Crystal; Symmetry; Theory; Result
half-Heusler TiIrSb; F-43m; r2SCAN; "unit cell volume 231.1 Å³; number of formula units Z 4"
orthorhombic YAu4Ga; Cmmm; PET-OMat-S (machine-learned potential); "cell volume 241.4 Å³; number of atoms in the cell 12"
trigonal MgHg5S3Se3; P3m1; WC; "unit cell volume 321.4 Å³; number of formula units Z 1"
trigonal InAl2As3; P3m1; LDA; "cell volume V (Z = 1) 144.0 Å³; volume per atom 24.00 Å³"
tetragonal SrPtAl2Si; I4mm; PBEsol; unit cell volume (Z = 2) 193.1 Å³
monoclinic La2Co2Ge2N; C2/m; r2SCAN; "cell volume (14 atoms) 254.4 Å³; volume per atom 18.17 Å³"
Ge2ZnS2Te; P3m1; HSEsol+SOC; cell volume (6 atoms) 135.4 Å³
WMo3N4; P-6m2; PBEsol; "volume of the unit cell 79.10 Å³; number of atoms in the cell 8"
tetragonal TiNbCN; P4/mmm; MACE-MPA-0 (machine-learned potential); "volume of the conventional unit cell 41.86 Å³; number of atoms in the cell 4"
rhombohedral MgPb; R-3m; PBE; volume of the conventional unit cell (hexagonal axes, Z = 3) 161.6 Å³
rock-salt LaS; Fm-3m; r2SCAN; unit cell volume (Z = 4) 204.9 Å³
cubic AuSn2; Fm-3m; LDA; "cell volume 291.0 Å³; number of formula units Z 4"
hexagonal AuCu5; P-62m; HSE06; "unit cell volume 78.27 Å³; number of formula units Z 1; volume per atom 13.04 Å³"
orthorhombic Hg4PbSe4Te; Imm2; PBEsol; "volume of the conventional unit cell 635.4 Å³; number of formula units Z 2; volume per atom 31.77 Å³"
tetragonal Pt3RhNi2Al6; I4mm; r2SCAN+rVV10; cell volume (24 atoms) 318.4 Å³
hexagonal Hf3N2; P63mc; r2SCAN+rVV10; unit cell volume (Z = 2) 137.5 Å³